DFT results

Fe4 Li1 N4 (space group P4̄3m)
functional: r2SCAN
shear modulus: 70 GPa
Young's modulus: 182 GPa

MnP-type CrAs
functional: optB88-vdW
formation energy: -0.20 eV/atom

Ba3 O5 Te1 Yb2 (space group P4/mmm)
functional: r2SCAN
electron mass (in the ab plane): 9.6 m_e

Cu4 Ni3 Sc2 (space group Fmmm)
functional: r2SCAN
calculated band gap: 0.00 eV